r²SCAN gives SnMgCa$_{3}$ [Cmcm] an interband ε2 (3 eV) of 7.4 and an interband ε2 (5 eV) of 4.6.
r²SCAN with HSE06 band edges gives vanadium substituting for magnesium in MgB$_{2}$C$_{2}$ [Cmce] (site 8d at 0.15 0 0) an emission width at 300 K (electron capture at charge +1) of 0.30 eV.
r²SCAN predicts that AuAgF$_{6}$ [R$\bar{3}$] has a highest phonon frequency of 590 cm-1, a highest longitudinal phonon frequency at gamma of 590 cm-1, a mean phonon frequency of 239 cm-1, a Debye temperature of the mean phonon frequency of 459 K, a widest phonon gap of 167 cm-1 and a zero point energy of 44.5 meV/atom.
r²SCAN predicts that ZnAuPtY [R3m] has an interband ε2 (3 eV) of 9.0 and an interband ε2 (5 eV) of 5.6.
r²SCAN+rVV10 gives C$_{11}$H$_{11}$N$_{3}$S$_{2}$ [P$\bar{1}$] a hole mass (at 10° from a) of 6.2 m_e and a hole mass (at 10° from the normal to the ac plane) of 20 m_e.
r²SCAN gives OsSm$_{3}$O$_{7}$ [Cmcm] (remark: has imaginary modes; without LO-TO splitting) a highest zone-center phonon of 822 cm-1.
r²SCAN gives Ga$_{2}$In$_{2}$MgSr [P$\bar{3}$m1] a states at the Fermi level per eV per atom of its element (Sr 4d) of 0.55, a states at the Fermi level per eV per atom of its element (In 5s) of 0.082, a states at the Fermi level per eV per atom of its element (In 5p) of 0.33, a states at the Fermi level per eV per atom of its element (Ga 4s) of 0.080 and a states at the Fermi level per eV per atom of its element (Ga 4p) of 0.40.
r²SCAN+U gives OsCuYb$_{2}$O$_{6}$ [C2/m] a resistivity times mean free path along worst axis of 118 ×10⁻¹⁶ Ω m².
r²SCAN predicts that ZnAu$_{4}$Pd$_{4}$ [I4/mmm] has a nearest neighbours (Au–Au) of 2.77 Å and a nearest neighbours (Pd–Zn) of 2.77 Å.
HSE predicts that Cs3Ag2UBr9 [P-3m1] has a theoretical band gap of 1.8 eV.
HSE gives CuRb$_{3}$F$_{7}$ [P4/mbm] a sizes of the largest moments within atomic spheres (Cu) of 0.55 μB and a sizes of the largest moments within atomic spheres (F) of 0.13 μB.
r²SCAN+rVV10 gives Rb2Sr2US6 [C2/m] a theoretical least direct gap of 1.26 eV and a theoretical band gap with spin-orbit coupling of 1.10 eV.
r²SCAN gives Ti$_{2}$SO$_{10}$H$_{6}$ [C2/c] a magnetic moment of 0.0 μB/atom.
r²SCAN predicts that Mo$_{2}$GdTlO$_{8}$ [P$\bar{3}$m1] has a site moments (Gd) of 6.85 μB.
PET-OMAD-S+D3(BJ) (machine-learned potential) gives SnLa$_{2}$MgO$_{6}$ [R$\bar{3}$] a lowest optical phonon at the zone centre (negative if imaginary) of 82.22 cm⁻¹.
r²SCAN+rVV10 gives C$_{3}$H$_{12}$N$_{12}$O$_{3}$ [P$\bar{1}$] a formation energy of 0.0 eV/atom.